Computed values

formula & space group & method & result \\
\hline
rock salt vanadium monoxide & Fm$\bar{3}$m & PBEsol & cell volume 70.91 Å³; number of atoms in the cell 8 \\
V$_{3}$Cu$_{2}$O$_{6}$ & P$\bar{1}$ & r2SCAN+U & cell volume 133.2 Å³; number of atoms in the cell 11 \\
PbCd$_{2}$Se$_{2}$Te & P3m1 & r²SCAN & cell volume 203.1 Å³; number of formula units Z 1 \\
PtK$_{2}$Te$_{2}$ & Immm & r2SCAN+rVV10 & cell volume (10 atoms) 317.7 Å³ \\
CuAlI3Br & Cm & PBE+D3(BJ) & cell volume (12 atoms) 352.6 Å³ \\
AlAu$_{3}$Y$_{2}$ & Fmmm & r²SCAN & cell volume (Z = 8) 1019 Å³; volume per atom 21.23 Å³ \\
MgCa$_{2}$Sb$_{2}$ & Pnma & r2SCAN+rVV10 & cell volume 588.2 Å³; number of atoms in the cell 20 \\
α-gallium oxide & - & PBEsol+D3(BJ) & cell volume (hexagonal axes, Z = 6) 292.1 Å³; volume per atom 9.738 Å³ \\
Nb$_{2}$SrKO$_{6}$ & P4/mmm & r²SCAN & cell volume (Z = 1) 129.5 Å³ \\
Sn$_{2}$Cu$_{3}$Ni$_{3}$ & R$\bar{3}$m & PBEsol & cell volume (hexagonal axes, 24 atoms) 313.6 Å³ \\
Ga3Sn & Cm & r²SCAN & cell volume (Z = 2) 176.5 Å³ \\
Sc$_{4}$PSe$_{3}$ & Cmmm & r²SCAN & cell volume (16 atoms) 320.6 Å³ \\
HfSe$_{12}$P$_{2}$ & P1 & r2SCAN+rVV10 & cell volume (Z = 1) 444.3 Å³ \\
CdSnSbAs & Cc & r2SCAN+rVV10 & cell volume 497.1 Å³; number of atoms in the cell 16 \\
PuInPbCl$_{6}$ & P$\bar{3}$1c & r2SCAN+U & cell volume 619.7 Å³; number of formula units Z 2 \\
Al5P2As2Sb & R3m & r²SCAN & cell volume (hexagonal axes) 692.8 Å³; number of formula units Z 3 \\
Sr2N & R-3m & optB86b-vdW & cell volume (hexagonal axes, Z = 3) 258.8 Å³; volume per atom 28.76 Å³ \\
CsNaMgCdBi2 & Pmm2 & r²SCAN & cell volume 219.2 Å³; number of atoms in the cell 6 \\
PtRh$_{4}$Si$_{2}$ & R$\bar{3}$m & PBEsol & cell volume (hexagonal axes) 295.9 Å³; number of atoms in the cell 21 \\
ZnPSe$_{2}$S & P$\bar{1}$ & r2SCAN+D3(BJ) & cell volume (Z = 2) 216.8 Å³; volume per atom 21.68 Å³ \\
stishovite (SiO2) & P42/mnm & PET-OMAD-S (machine-learned potential) & cell volume 47.17 Å³; number of formula units Z 2 \\
terbium(III) telluride & Fddd & r2SCAN+rVV10 & cell volume 2778 Å³; number of atoms in the cell 80 \\
Mg$_{2}$HgSeSTe & Cm & r²SCAN & cell volume (Z = 6) 1009 Å³ \\
SnPbBa$_{2}$O$_{6}$ & P4/mmm & MACE-MPA-0 (machine-learned potential) & cell volume 155.9 Å³; number of atoms in the cell 10; volume per atom 15.59 Å³ \\